First-principles data

| Formula | Method | Volumetric change from elements to compound [%] | Formation energy [eV/atom] | Energy above competing phases [eV/atom] |
|---|---|---|---|---|
| AuSn4 co-doped with Pt (1 of 4 Au sites) and In (6 of 16 Sn sites) | r²SCAN | -1.32 | -0.1730 | 0.0478 |